First-principles data

We ran r²SCAN on Ba3FO2 (Immm) and found that its average Bader charge of Ba is 1.30 e, its average Bader charge of O is -1.50 e and its average Bader charge of F is -0.90 e.
We ran HSE on Cl5K2MoO (Pnma) and found that its maximum absolute local magnetic moment on Mo (atomic-sphere integration) is 0.40 Bohr magnetons.
When F17La5Sr (P1) is calculated with r2SCAN shifted to the HSE06 gap, the threshold energy for direct absorption of 1 per micrometer is 9.02 eV, the computed absorption edge offset above Eg is 0.14 eV, the threshold energy for direct absorption of 10 per micrometer is 9.22 eV, the direct absorption coefficient at 589 nm is 0.00 per μm and the maximum theoretical PV efficiency for a 0.5-micrometer-thick absorber (direct absorption only) is 0.0 %.
We ran r²SCAN on the (100) CoSb2-type P2Rh surface (P termination above Rh, from the bulk band edges) and found that its surface electron affinity is 4.83 eV.
When GaRh4Sb (Cmcm) is calculated with r²SCAN, the principal component of the electric field gradient at the gallium site is -1.87 ×10²¹ V/m², the (Vxx − Vyy)/Vzz at the Ga site is 0.88, the Ga quadrupolar coupling constant CQ (absolute value) is 7.72 MHz, the position of the highest-frequency peak in the gallium NQR spectrum is 4.33 MHz, the principal component of the electric field gradient at the antimony site is 19.5 ×10²¹ V/m² and the (Vxx − Vyy)/Vzz at the Sb site is 0.27.
When RaCaGe (P4/nmm) is calculated with r2SCAN shifted to the HSE06 gap, the computed absorption edge offset above Eg is 0.01 eV, the threshold energy for direct absorption of 10 per micrometer is 1.48 eV, the direct absorption coefficient at 589 nm is 42 per μm and the maximum theoretical PV efficiency for a 0.5-micrometer-thick absorber (direct absorption only) is 13.6 %.
We ran r²SCAN on Bi2MgO6Pd (P2_1/c) (at T = 600 K) and found that its lattice contribution to the thermal conductivity parallel to a is 2.3 W/m-K, its b-axis lattice thermal conductivity is 1.7 W/m-K and its κph ∥ c is 2.1 W/m-K.
We ran r²SCAN on a neutral vacant Ru site (Va_Ru) in Cu3LaO12Ru4 (Im-3) (Ru-rich) and found that its unrelaxed formation energy E_f is 3.59 eV and its change in net magnetic moment is 2 Bohr magnetons.
We ran r2SCAN+rVV10 on Rb8PaO6 (R-3) and found that its mean Bader atomic volume of rubidium is 38.9 Å3, its mean Bader atomic volume of protactinium is 16.4 Å3 and its mean Bader atomic volume of oxygen is 17.6 Å3.
When holes in AgAl2CuTe4 (I-4) is calculated with HSE06 + SOC, the thermopower S with 1e+18 carriers/cm³ at 900 K is 637 μV K⁻¹, the thermopower S with 1e+19 carriers/cm³ at 900 K is 440 μV K⁻¹, the thermopower S with 1e+20 carriers/cm³ at 900 K is 251 μV K⁻¹ and the thermopower S with 1e+21 carriers/cm³ at 900 K is 102 μV K⁻¹.
We ran r2SCAN+rVV10 shifted to the HSE06 gap on In2MnS3Se (P1) and found that its long-wavelength refractive index is 2.40, its ε_inf is 5.75, its n at 589 nm is 2.58, its long-wavelength birefringence is 0.041, its refractive-index anisotropy at 589 nm is 0.058 and its threshold energy for direct absorption of 1 per micrometer is 2.50 eV.
We ran B3LYP on ZnS2 (Pa-3) and found that its computed electronic band gap is 2.79 eV. As measured, it has a band gap of 2.7 eV.